Compound, Symmetry, System, Method, Result
"fcc Pt (111)/cubic Na2Se (110), coincidence cell 3", -, -, r²SCAN+rVV10, minimum distance across the interface d_min 2.52 Å; interfacial dipole energy 2.50 eV
Y6CS2, "C2/m, No. 12", -, r²SCAN+rVV10, formation energy relative to the convex hull 96 meV atom⁻¹; cohesive energy 5.58 eV per atom; mass density 4.51 g/cm3
DyGaO3, "Pnma, No. 62", temperature: 600 K, r²SCAN, phonon frequency below which 50% of the heat is carried 66 1/cm; phonon frequency below which 90% of the heat is carried 259 1/cm
Cd5SSe3Te, R3m, -, PBEsol, bulk modulus B 50 GPa
Lu2InSn3O6, C2/m, -3% biaxial strain in the (010) plane, PBEsol, minimum optical phonon frequency ω_min at the Γ point (imaginary modes negative) 32.38 1/cm
BaPt2S3, "P41212, No. 92", -, r²SCAN, computed SOC-corrected minimum direct gap 1.52 eV
Ca5Ag2Ga, "I4/mcm, No. 140", -, r²SCAN, C11 51.7 GPa; C12 26.4 GPa; C13 25.3 GPa; C33 42.4 GPa; C44 17.0 GPa; C66 21.3 GPa
CsCuP2S6, "I4/mcm, No. 140", nonmagnetic calculation, r²SCAN, mass density 2.26 g/cm3; cohesive energy 3.38 eV per atom
MgTiPd2Sb2, I-42d, -, r²SCAN, E(VB) − E(VB−1) 0.06 eV
PtPdTe4, "C2/m, No. 12", "(110) surface plane, 11.9 Å thick film", MACE-MPA-0 (machine-learned potential), specific surface energy 0.6 J/m2
MgAl2S4, "Imma, No. 74", -, r²SCAN, ε_elec from r2SCAN 5.28
BaHfS3, "C2/m, No. 12", -, r²SCAN+rVV10, formation energy from the elements -2.1 eV per atom
CaZrNi10, Pmmm, -, r²SCAN, shortest Ni–Ni distance 2.34 Å; nearest-neighbour bond length d(Zr–Ni) 2.69 Å; nearest-neighbour bond length d(Ca–Ni) 2.81 Å
perovskite GdGaO3, -, -, r²SCAN, net magnetization 0.0 Bohr magnetons per atom
Sr7Os4O19, "C2/m, No. 12", -, r²SCAN, Sr RMS displacement per axis at 0 K 0.042 Å; Os RMS displacement per axis at 0 K 0.027 Å; O RMS displacement per axis at 0 K 0.061 Å
CaNiIrGa2, "I-4m2, No. 119", -, r²SCAN, dip position in the reflection spectrum 700 nm; reflectance at the local minimum of the reflection spectrum 54 %